First-principles data

Compound & Theory & Remark & Minimum thermal conductivity κ$_{min}$ at room temperature from the Cahill model [W/mK] & Cahill-Pohl lower limit to the thermal conductivity at high T [W/mK] & Longitudinal sound velocity v$_{l}$ [km s⁻¹] & Transverse sound velocity v$_{t}$ [km s⁻¹] \\
\hline
amorphous Ga40Sn40In20 oxide & r2SCAN+rVV10 & a learned potential made the glass & 1.0 & 1.1 & 5.32 & 2.78 \\
amorphous Ge$_{28}$Sb$_{27}$Te$_{39}$Se$_{6}$ & r2SCAN+rVV10 & a learned potential made the glass; its conductivities tend to be high & 0.29 & 0.29 & 2.49 & 1.36 \\
amorphous 47.7In$_{2}$O$_{3}$-32.8SiO$_{2}$-8.6Ga$_{2}$O$_{3}$-10.9WO$_{3}$ (mol%) & r2SCAN+rVV10 & a learned potential made the glass & 0.92 & 1.0 & 5.00 & 2.54 \\
amorphous 68.7SnO$_{2}$-12In$_{2}$O$_{3}$-8.4Ga$_{2}$O$_{3}$-10.8ZnO (mol%) & r2SCAN+rVV10 & a learned potential made the glass & 0.98 & 1.1 & 5.27 & 2.72 \\
amorphous 52.9ZrO$_{2}$-19.1La$_{2}$O$_{3}$-16.9Nb$_{2}$O$_{5}$-11Y$_{2}$O$_{3}$ (mol%) & r2SCAN+rVV10 & a learned potential made the glass & 0.93 & 1.1 & 5.43 & 2.73 \\
amorphous Sn46In27Hf16Ga11 oxide & r2SCAN+rVV10 & a learned potential made the glass & 0.93 & 1.0 & 5.01 & 2.60 \\
amorphous 82.1Ta$_{2}$O$_{5}$·6.6La$_{2}$O$_{3}$·11.3HfO$_{2}$ & r2SCAN+rVV10 & a learned potential made the glass & 0.74 & 0.79 & 3.84 & 2.14 \\
amorphous 45SnO$_{2}$-23ZnO-21GeO$_{2}$-11SiO$_{2}$ (mol%) & r2SCAN+rVV10 & a learned potential made the glass & 0.92 & 1.0 & 4.88 & 2.62 \\
amorphous SiO$_{0.317}$N$_{1.122}$ & r2SCAN+rVV10 & a learned potential made the glass & 1.5 & 2.2 & 9.28 & 5.38 \\
amorphous 48.4ZrO$_{2}$-18.5La$_{2}$O$_{3}$-24.2HfO$_{2}$-8.9Nb$_{2}$O$_{5}$ (mol%) & r2SCAN+rVV10 & a learned potential made the glass & 0.91 & 1.0 & 5.16 & 2.63 \\
amorphous 55SiO$_{2}$-34GeO$_{2}$-11CaO (mol%) & r2SCAN+rVV10 & a learned potential made the glass & 0.91 & 1.0 & 4.89 & 2.93 \\
amorphous 76.2TiO$_{2}$-10.5Nb$_{2}$O$_{5}$-13.3HfO$_{2}$ (mol%) & r2SCAN+rVV10 & a learned potential made the glass & 1.1 & 1.3 & 5.82 & 3.03 \\
amorphous Ta38Al36Ti26 oxide & r2SCAN+rVV10 & a learned potential made the glass & 0.99 & 1.1 & 5.15 & 2.80 \\
amorphous Sb$_{33}$Te$_{31}$S$_{36}$ & r2SCAN+rVV10 & a learned potential made the glass; its conductivities tend to be high & 0.27 & 0.28 & 2.36 & 1.28 \\
a-Si₀.₇₁Sr₀.₁₉La₀.₁OxNy (N/(N+O) = 0.63) & r2SCAN+rVV10 & a learned potential made the glass & 1.1 & 1.4 & 6.62 & 3.68 \\
amorphous Ge$_{10}$Si$_{37}$Te$_{53}$ & r2SCAN+rVV10 & a learned potential made the glass; its conductivities tend to be high & 0.30 & 0.31 & 2.67 & 1.50 \\